- scandium zirconate [P1, #1]: DFT-r2SCAN refractive index n for polarisation along θ = 47° from z, φ = 45° from x 2.123, refractive index n for polarisation along θ = 55° from z, φ = −86° from x 2.157, refractive index n for polarisation along θ = 63° from z, φ = 163° from x 2.160
- YNbRh$_2$Bi$_2$ [Pmn2$_1$, #31]: DFT-r2SCAN refractive index for light polarized along the a axis 4.391, refractive index for polarisation parallel to the b-axis 4.360, refractive index n$_c$ (E ∥ c) 4.416
- tungsten ditelluride [P$\bar{6}$m2, #187]: r²SCAN and r²SCAN+rVV10 n (E ⊥ c) 4.119, refractive index n$_c$ (E ∥ c) 2.583
- BaZrGe$_3$O$_9$ [P$\bar{6}$c2, #188]: DFT-r2SCAN n (E ⊥ c) 1.753, refractive index n$_c$ (E ∥ c) 1.781
- AgMg$_2$InSe$_4$ [I$\bar{4}$2m, #121]: r²SCAN and r²SCAN+rVV10 n (E ⊥ c) 2.376, refractive index n$_c$ (E ∥ c) 2.344
- Cu2InAlSe2S2 [P1]: DFT-r2SCAN refractive index n for polarisation along θ = 40° from z, φ = 176° from x 2.738, refractive index n for polarisation along θ = 90° from z, φ = −93° from x 2.766, refractive index n for polarisation along θ = 50° from z, φ = −3° from x 2.796
- ZnBeTe$_2$ [Pmn2$_1$, #31]: r²SCAN and r²SCAN+rVV10 refractive index for light polarized along the a axis 2.681, refractive index for polarisation parallel to the b-axis 2.715, refractive index n$_c$ (E ∥ c) 2.703
- FeTa$_2$S$_6$ [Cm, #8]: DFT-r2SCAN refractive index for light polarized along z 2.497, refractive index for polarisation parallel to the b-axis 3.806, refractive index for light polarized along the a axis 3.810
- SnOF$_2$ [Pca2$_1$, #29]: DFT-r2SCAN refractive index for light polarized along the a axis 1.764, refractive index for polarisation parallel to the b-axis 1.630, refractive index n$_c$ (E ∥ c) 1.759
- Al$_5$Sb$_3$Te$_3$ [Pmm2, #25]: DFT-r2SCAN refractive index for light polarized along the a axis 2.914, refractive index for polarisation parallel to the b-axis 2.919, refractive index n$_c$ (E ∥ c) 2.908
- ordered Hg$_{0.25}$Zn$_{0.75}$Te [Pmn2$_1$, #31]: DFT-r2SCAN refractive index for light polarized along the a axis 2.925, refractive index for polarisation parallel to the b-axis 2.902, refractive index n$_c$ (E ∥ c) 2.944